First-principles data

GGA-PBEsol run on wurtzite GaAs (space group P63mc, hexagonal) finished: cell volume V = 92.05 Å³, number of formula units Z = 2
r²SCAN run on Hf5TiIn2 (space group I4/mmm, tetragonal) finished: unit cell volume = 343.4 Å³, number of formula units Z = 2
r2SCAN+U run on Al2Ti3O5 (space group P-1, triclinic) finished: volume of the conventional unit cell = 646.8 Å³, number of atoms in the cell = 60
GGA-PBEsol run on Sc4SiGe3 (space group Cm, monoclinic) finished: conventional cell volume (16 atoms) = 293.6 Å³, volume per atom = 18.35 Å³
r2SCAN+U run on LiMo2O4 (space group Imma, orthorhombic) finished: cell volume V = 333.2 Å³, number of atoms in the cell = 28
GGA-PBEsol run on SnHfO4 (space group P-421m, tetragonal) finished: cell volume = 147.7 Å³, number of atoms in the cell = 12
r²SCAN run on CuAgIn2S3Te (space group Cm, monoclinic) finished: unit cell volume (Z = 2) = 397.1 Å³, volume per atom = 24.82 Å³
r2SCAN+rVV10 run on TaCoS5 (space group Cmcm, orthorhombic) finished: unit cell volume (28 atoms) = 503.6 Å³
r2SCAN+rVV10 run on Ga3AlN3P (space group Cm, monoclinic) finished: cell volume V = 208.4 Å³, number of formula units Z = 2
r²SCAN run on ScRu2Al (space group Fm-3m) finished: unit-cell volume = 235.8 Å³, number of atoms in the cell = 16
r²SCAN run on Ga7As5Sb2 (space group I-4m2) finished: cell volume (28 atoms) = 683.8 Å³
r2SCAN+D3(BJ) run on Sc2ZnN (space group Cmcm, orthorhombic) finished: conventional cell volume = 236.7 Å³, number of formula units Z = 4
r2SCAN+rVV10 run on LiYGa4 (space group P-6m2, hexagonal) finished: unit cell volume (Z = 1) = 109.1 Å³
r²SCAN run on Hf7Al3B20 (space group P6/mmm, hexagonal) finished: unit-cell volume = 285.0 Å³, number of formula units Z = 1, volume per atom = 9.500 Å³
GGA-PBEsol run on CuCo7 (space group P-6m2) finished: unit-cell volume (8 atoms) = 83.78 Å³, volume per atom = 10.47 Å³
r²SCAN run on L12 ScIr3 (space group Pm-3m) finished: unit-cell volume = 60.16 Å³, number of atoms in the cell = 4
r2SCAN+rVV10 run on CoC (space group P3m1) finished: volume of the conventional unit cell (Z = 12) = 226.6 Å³
LDA run on Na2RuO2Cl4 (space group I4/mmm, tetragonal) finished: volume of the unit cell = 320.7 Å³, number of atoms in the cell = 18, volume per atom = 17.82 Å³
r2SCAN+D3(BJ) run on In2Sb2TeSe5 (space group Pm, monoclinic) finished: unit-cell volume = 274.0 Å³, number of atoms in the cell = 10, volume per atom = 27.40 Å³
GGA-PBEsol run on CsCl-type TlCl finished: conventional cell volume = 53.21 Å³, number of atoms in the cell = 2, volume per atom = 26.61 Å³
r²SCAN run on K2Ba5Mg3H18 (space group R-3m) finished: unit cell volume (hexagonal axes, Z = 3) = 1305 Å³, volume per atom = 15.54 Å³
r2SCAN+rVV10 run on Pt2NiSi3 (space group R3m) finished: volume of the unit cell (hexagonal axes, Z = 3) = 274.1 Å³
SevenNet-l3i5 (machine-learned potential) run on Mg2Si2PAs3 (space group C2, monoclinic) finished: volume of the unit cell (16 atoms) = 373.0 Å³
GGA-PBEsol run on HfNbN2 (space group Pmma) finished: cell volume (Z = 2) = 87.35 Å³, volume per atom = 10.92 Å³